DFT results

r²SCAN run on hafnium diphosphide (HfP2) in No. 62 finished: partial DOS of Hf 5d states at EF per eV and Hf atom = 0.14, partial DOS of P 3p states at EF per eV and P atom = 0.075
r²SCAN run on Hf2InAl in P4/mmm finished: partial DOS of Hf 5d states at EF per eV and Hf atom = 1.01, partial DOS of In 5s states at EF per eV and In atom = 0.017, partial DOS of In 5p states at EF per eV and In atom = 0.26, partial DOS of Al 3p states at EF per eV and Al atom = 0.19
r2SCAN+U run on Ba4YbMn3O12 in No. 166 finished: partial DOS of Ba 5d states at EF per eV and Ba atom = 0.008, partial DOS of Yb 5d states at EF per eV and Yb atom = 0.004, partial DOS of Yb 4f states at EF per eV and Yb atom = 1.00, partial DOS of Mn 3d states at EF per eV and Mn atom = 0.054, partial DOS of O 2p states at EF per eV and O atom = 0.16
r²SCAN run on Ca8Cr3N8 in No. 12 finished: partial DOS of Ca 3d states at EF per eV and Ca atom = 0.18, partial DOS of Cr 3d states at EF per eV and Cr atom = 0.81, partial DOS of N 2p states at EF per eV and N atom = 0.12